DFT results

DFT-r2SCAN predicts that Sn2Pb3Se6 (C2) (on the lattice of Sn2Ge3Se6) has a minimum optical phonon frequency ω<sub>min</sub> at the Γ point (imaginary modes negative) of 43.09 1/cm.